[r²SCAN, for its lowest face] Zr5Al6C9 in R-3m: surface energy = 1.73 J/m², workfunction ϕ = 3.53 eV
[r²SCAN, for its lowest face] Zr5Pb2B8 in P-6m2: surface energy = 0.26 J/m², workfunction ϕ = 4.58 eV